Calculated properties

Mg2CrH6 (#225) / r²SCAN / nearest neighbours (Cr–H) 1.66 Å / nearest neighbours (Mg–H) 2.34 Å
Sc2GaTiO6 (#73) / r²SCAN+U / density 4.51 g/cm³ / energy above competing phases 59 meV/atom